Computed values

compound; space group; system; observed; theory; result
KRbSb₂Zn₂; P3̄m1, #164; 121Sb Mössbauer spectroscopy; -; r2SCAN+rVV10; "δ_IS (Sb, rel. to InSb) 1.32 mm/s; Sb quadrupole coupling constant 5.05 mm/s; EFG tensor eigenvalue V_zz for Sb -11.5 ×10²¹ V/m²; η of the EFG at Sb 0.00"
N₄TaY₃; Cmmm, #65; -; -; r2SCAN; ΔE_f -1.74 eV atom⁻¹
R3m ZrCl₂(0001)/F4̄3m GaAs(100) heterostructure; -; -; -; r2SCAN+rVV10 with HSE06 band edges; "valence-band edge of the film above that of the substrate 0.35 eV; conduction-band edge of the film above that of the substrate 0.41 eV"
BeCdS₂; P4̄m2, #115; conduction electrons; -; HSE06 with spin–orbit coupling; "(S²σ/τ)_max at T = 300 K 2.0 ×10¹⁰ W/(m K² s); (S²σ/τ)_max at T = 600 K 5.6 ×10¹⁰ W/(m K² s); (S²σ/τ)_max at T = 900 K 10 ×10¹⁰ W/(m K² s)"
AgF₄Fe; Cmcm, #63; -; -; r2SCAN+U; "Néel temperature 148 K; T_MF 363 K; Curie–Weiss θ -372 K; magnon band width 38 meV; speed of the fastest magnons 17 km s⁻¹"
CdTa₂; Fmmm, #69; -; -; PBEsol; K_0 159 GPa
Pm3̄m YAg(111)/Ccce AuSn₄(001) interface; -; -; -; r2SCAN+rVV10; "interface separation energy 2.42 J m⁻²; closest atomic contact across the interface 2.70 angstrom; contact potential across the interface -1.64 eV"
Ga₂In₂STe₃; P3m1, #156; -; -; HSEsol; computed E_g 0.57 eV
Ba₄CuPt; P2/m, #10; -; -; r2SCAN+rVV10; DOS at the Fermi level 0.78 per eV per atom
alpha-zirconium nitride chloride; Pmmn, #59; freestanding sheet, layer count 1; -; r2SCAN+rVV10; cleaving energy 0.22 J m⁻²
inverse Heusler Mn2CoGe; F-43m; (110) surface, 4.0 Å film; -; r2SCAN; electron work function 4.20 eV
AgGe2AsSe6; C2/c; -; -; r2SCAN+rVV10; "occupied As 4s band center relative to the valence band maximum -10.60 eV; arsenic 4p occupation number per atom 2.8; selenium 4p occupation number per atom 4.4; occupied Se 4p band center relative to the valence band maximum -2.85 eV"
AlCo₂Y₂; Immm, #71; -; -; r2SCAN; "ε′(633 nm) -1.5; imaginary part of the dielectric constant at a wavelength of 633 nm 19"
BeSe₄Zn₃; P4̄3m, #215; -; -; B3LYP; total (electronic + ionic) dielectric constant 9.4
HfZrS2Te2; P2/m; sheet, 1 layer; -; r2SCAN+D3(BJ)-ATM; cleaving energy 0.28 J m⁻²
PtAl4Si; R-3m; -; -; r2SCAN; K_0 107 GPa
Ag₁₄AsAu; Amm2, #38; -; -; r2SCAN; (ρλ)_max (worst transport axis) 17.7 ×10⁻¹⁶ Ω m²
Cl₆I₂Na₃Pa; C2/m, #12; -; -; r2SCAN+rVV10; "ΔE_hull 55 meV atom⁻¹; E_coh 3.65 eV atom⁻¹; ρ 3.41 g/cc; DFT+SOC formation energy -1.897 eV atom⁻¹"
C₁₆H₁₂N₂; P2₁/c, #14; -; -; r2SCAN with spin–orbit coupling; "valence-band spin-splitting energy 0.00 meV; k-linear spin-splitting coefficient of the valence band 0.00 eV Å; spin-orbit-induced spin splitting in the conduction band 0.00 meV; spin-splitting coefficient α_CB 0.00 eV Å"
Ga₂NiRhSr; I4̄m2, #119; -; -; PET-OMat-S (machine-learned potential); lowest zone-center optical phonon frequency (negative if imaginary) 104.3 cm⁻¹
CdMgS₂; Cm, #8; p-type carriers; -; HSE06 with spin–orbit coupling; "S at carrier concentration 1e+18 cm⁻³ and T = 300 K 554 μV/K; S at carrier concentration 1e+19 cm⁻³ and T = 300 K 359 μV/K; S at carrier concentration 1e+20 cm⁻³ and T = 300 K 189 μV/K; S at carrier concentration 1e+21 cm⁻³ and T = 300 K 88 μV/K"
Al₄AsP₃; Amm2, #38; -; -; HSE06; computed E_g 2.03 eV
Ca2Mo3O8; P-1; -; -; r2SCAN+U; K_0 124 GPa
SiO2; I-43m; -; "SiO2 (tridymite, orthorhombic): density 2.27 g/cm³; SiO2 (α): cohesive energy 1851 kJ/mol (0 K, from formation enthalpies)"; r2SCAN; "ΔE_hull 16 meV atom⁻¹; E_coh 6.46 eV atom⁻¹; ρ 1.77 g/cc"